DFT results

Within HSE06 hybrid DFT, a Zn_In-C_O pair in bixbyite In2O3 (space group Ia-3, #206) (remark: shallow levels aren't counted) is found to have a lowest stable charge of 3 e.